EuCuO2 (R-3m) by r²SCAN -> average on-site harmonic force constant for europium 184 N/m, average on-site harmonic force constant for copper 198 N/m, average on-site harmonic force constant for oxygen 176 N/m
Ca1 Co1 F7 Sr1 (#62) by r2SCAN+U -> average on-site harmonic force constant for strontium 126 N/m, average on-site harmonic force constant for calcium 140 N/m, average on-site harmonic force constant for cobalt 374 N/m, average on-site harmonic force constant for fluorine 106 N/m
TiCu2P (I41/amd) by r²SCAN -> average on-site harmonic force constant for titanium 156 N/m, average on-site harmonic force constant for copper 121 N/m, average on-site harmonic force constant for phosphorus 182 N/m
Al2 Na2 S3 Te1 (#5) by r2SCAN+rVV10 -> average on-site harmonic force constant for sodium 33 N/m, average on-site harmonic force constant for aluminum 195 N/m, average on-site harmonic force constant for tellurium 109 N/m, average on-site harmonic force constant for sulfur 140 N/m
Bi1 O6 Rh3 (#65) by r²SCAN -> average on-site harmonic force constant for bismuth 169 N/m, average on-site harmonic force constant for rhodium 437 N/m, average on-site harmonic force constant for oxygen 233 N/m
Co1 S5 U2 (#15) by r²SCAN -> average on-site harmonic force constant for cobalt 95 N/m, average on-site harmonic force constant for uranium 144 N/m, average on-site harmonic force constant for sulfur 109 N/m
magnesium iodate (Mg(IO₃)₂) (#4) by r²SCAN -> average on-site harmonic force constant for magnesium 147 N/m, average on-site harmonic force constant for iodine 634 N/m, average on-site harmonic force constant for oxygen 229 N/m
Ba1 Cr1 S2 (#129) by r²SCAN -> average on-site harmonic force constant for barium 53 N/m, average on-site harmonic force constant for chromium 131 N/m, average on-site harmonic force constant for sulfur 95 N/m
Ba2 O6 Sn1 Ti1 (#225) by r²SCAN -> average on-site harmonic force constant for barium 126 N/m, average on-site harmonic force constant for titanium 282 N/m, average on-site harmonic force constant for tin 388 N/m, average on-site harmonic force constant for oxygen 163 N/m
VCoAs (Pnma) by r²SCAN -> average on-site harmonic force constant for vanadium 150 N/m, average on-site harmonic force constant for cobalt 196 N/m, average on-site harmonic force constant for arsenic 249 N/m
I1 N1 Zn2 (#62) by r²SCAN -> average on-site harmonic force constant for zinc 157 N/m, average on-site harmonic force constant for nitrogen 287 N/m, average on-site harmonic force constant for iodine 49 N/m
yttrium(III) fluoride (YF₃) (#221) by r²SCAN -> average on-site harmonic force constant for yttrium 289 N/m, average on-site harmonic force constant for fluorine 96 N/m
Mg1 S1 Se1 Zn1 (#160) by r²SCAN -> average on-site harmonic force constant for magnesium 110 N/m, average on-site harmonic force constant for zinc 100 N/m, average on-site harmonic force constant for selenium 131 N/m, average on-site harmonic force constant for sulfur 135 N/m
Ir1 Ni1 O6 Sr3 (#167) by r2SCAN+U -> average on-site harmonic force constant for strontium 118 N/m, average on-site harmonic force constant for nickel 97 N/m, average on-site harmonic force constant for iridium 656 N/m, average on-site harmonic force constant for oxygen 159 N/m
Ce1 F1 N1 (#129) by r²SCAN -> average on-site harmonic force constant for cerium 250 N/m, average on-site harmonic force constant for nitrogen 173 N/m, average on-site harmonic force constant for fluorine 67 N/m
Cr4 In1 Mg1 Se8 (#216) by r²SCAN -> average on-site harmonic force constant for magnesium 89 N/m, average on-site harmonic force constant for indium 119 N/m, average on-site harmonic force constant for chromium 147 N/m, average on-site harmonic force constant for selenium 118 N/m
Ag1 O2 Yb1 (#166) by r²SCAN -> average on-site harmonic force constant for silver 129 N/m, average on-site harmonic force constant for ytterbium 233 N/m, average on-site harmonic force constant for oxygen 179 N/m
tetragonal dibarium magnesium disilicate by r²SCAN -> average on-site harmonic force constant for barium 111 N/m, average on-site harmonic force constant for magnesium 204 N/m, average on-site harmonic force constant for silicon 730 N/m, average on-site harmonic force constant for oxygen 280 N/m
In1 Se3 (#1) by r2SCAN+rVV10 -> average on-site harmonic force constant for indium 134 N/m, average on-site harmonic force constant for selenium 109 N/m
Ag3 F12 Sb1 (#2) by r²SCAN -> average on-site harmonic force constant for silver 277 N/m, average on-site harmonic force constant for antimony 781 N/m, average on-site harmonic force constant for fluorine 128 N/m
B2 nickel beryllide by r²SCAN -> average on-site harmonic force constant for nickel 193 N/m, average on-site harmonic force constant for beryllium 129 N/m
Fe2 Mn1 O24 P6 Sb2 (#148) by r2SCAN+U -> average on-site harmonic force constant for manganese 71 N/m, average on-site harmonic force constant for iron 270 N/m, average on-site harmonic force constant for antimony 653 N/m, average on-site harmonic force constant for phosphorus 1001 N/m, average on-site harmonic force constant for oxygen 361 N/m
NiPt2O6 (P-31m) by r2SCAN+U -> average on-site harmonic force constant for nickel 140 N/m, average on-site harmonic force constant for platinum 673 N/m, average on-site harmonic force constant for oxygen 241 N/m
Ba2 Hf7 O16 (#148) by r²SCAN -> average on-site harmonic force constant for barium 152 N/m, average on-site harmonic force constant for hafnium 348 N/m, average on-site harmonic force constant for oxygen 205 N/m
L12 FePt₃ by r²SCAN -> average on-site harmonic force constant for iron 101 N/m, average on-site harmonic force constant for platinum 194 N/m
Cs1 S4 Si1 Tb1 (#19) by r2SCAN+rVV10 -> average on-site harmonic force constant for cesium 29 N/m, average on-site harmonic force constant for terbium 129 N/m, average on-site harmonic force constant for silicon 325 N/m, average on-site harmonic force constant for sulfur 143 N/m
B2 Ir3 Th1 (#191) by r²SCAN -> average on-site harmonic force constant for thorium 122 N/m, average on-site harmonic force constant for iridium 210 N/m, average on-site harmonic force constant for boron 129 N/m
Ca4 O5 Zn1 (#79) by r²SCAN -> average on-site harmonic force constant for calcium 160 N/m, average on-site harmonic force constant for zinc 84 N/m, average on-site harmonic force constant for oxygen 127 N/m
MnFeS2 (P-4m2) by r2SCAN+rVV10 -> average on-site harmonic force constant for manganese 142 N/m, average on-site harmonic force constant for iron 116 N/m, average on-site harmonic force constant for sulfur 131 N/m
strontium molybdate(VI) (SrMoO₄) (#14) by r²SCAN -> average on-site harmonic force constant for strontium 89 N/m, average on-site harmonic force constant for molybdenum 984 N/m, average on-site harmonic force constant for oxygen 254 N/m
germanium triphosphide (GeP₃) (#166) by r2SCAN+rVV10 -> average on-site harmonic force constant for germanium 112 N/m, average on-site harmonic force constant for phosphorus 168 N/m
Co1 La1 O4 Sr1 (#63) by r2SCAN+U -> average on-site harmonic force constant for strontium 146 N/m, average on-site harmonic force constant for lanthanum 190 N/m, average on-site harmonic force constant for cobalt 412 N/m, average on-site harmonic force constant for oxygen 163 N/m